{"compound": "PdSnS2", "space_group": "#166", "system": "on the lattice of PdSnSe2", "method": "PBEsol+DMFT", "γel [mJ/(mol K²)]": 9.504}
{"compound": "Ta2Al3Co3", "space_group": "C222", "method": "PBEsol+DMFT", "γel [mJ/(mol K²)]": 31.200}